| Formula | Symmetry | System | Method | Remark | Result |
|---|---|---|---|---|---|
| TaNb4Mn5 | P4/mmm | - | r²SCAN | - | unscreened plasma energy of free electrons 4.87 eV; least unscreened plasma energy over polarisations 4.57 eV; lowest plasmon 10.98 eV; sunlight absorbed by an opaque piece 41 %; daylight through a 10 nm film 9 %; width of hyperbolic range 0.00 eV |
| SrThBr6 | - | I substituting for Br (next to 2 Th) in a sheet, 1 in 24 | HSE06 | doubtful | ionization potential 7.2 eV |
| NaSrMg2F7 | Imma | - | HSE06 | - | calculated least direct gap 8.89 eV; calculated band gap with spin-orbit coupling 8.79 eV |
| titanite-type CaGe2O5 | C2/c | temperature: 300 K | r²SCAN | - | median free path (heat carriers) 26 nm; median speed (heat carriers) 3.9 km/s; median lifetime (heat carriers) 5.6 ps |
| CuInZrSeS2 | Cmcm | - | r²SCAN | - | nearest neighbours (Cu–S) 2.27 Å; nearest neighbours (Cu–Se) 2.45 Å; nearest neighbours (Zr–S) 2.60 Å; nearest neighbours (In–S) 3.21 Å |
| (NO2)Zr2(PO4)F6 | I41md | - | HSEsol | - | net magnetic moment 0.0 μB per atom |
| SrYCuSe2S | Cmcm | - | r²SCAN | - | electrons per atom (filled shells, Y 4d) 1.9; electrons per atom (filled shells, Cu 3d) 9.7; band centre from the valence band top (filled shells, Cu 3d) -1.86 eV; electrons per atom (filled shells, Se 4p) 5.0; band centre from the valence band top (filled shells, Se 4p) -2.53 eV; electrons per atom (filled shells, S 3p) 5.0 |
| YZrSe3 | P21/m | (010) surface, 5.7 Å film | v2-sregTM | - | work function 4.3 eV |
| Sr3Pb3SnS8 | R-3m | - | r2SCAN+rVV10 | - | energy above hull 52 meV/atom; cohesive energy 4.21 eV/atom; density 5.01 g/cm³; formation energy with spin-orbit coupling -1.279 eV/atom |
| HfSn2PtSe8 | Cm | sheet, 1 layer | rev-vdW-DF2 | - | cleavage energy 0.3 J/m² |
| CsNdTe2 | R-3m | - | HSE06 | 4f levels left out | calculated band gap 1.9 eV |
| TiAl (001) [P4/mmm] deposited on In2O3 (110) [Ia-3] | - | - | r2SCAN+rVV10 | - | shortest distance across 1.87 Å; interface dipole 0.53 eV |
| SrRu2SiBi2 | P21/m | - | r²SCAN | - | volume 24 Å³ per atom |
| Ca2ZnN2 (001) [I4/mmm] deposited on SrZnF4 (001) [I41/a] | - | - | r2SCAN+rVV10 | - | work of separation 0.821 J/m²; shortest distance across 2.32 Å; interface dipole -1.27 eV |
| Bi24Sb2O41 | P222 | - | r2SCAN, of the electrons alone, at long wavelengths | - | birefringence 0.049; refractive index 2.364 |
| CaBiNiO5 | P21/c | - | r2SCAN+U | - | nearest neighbours (Ni–O) 1.83 Å; nearest neighbours (Bi–O) 2.07 Å; nearest neighbours (Ca–O) 2.22 Å |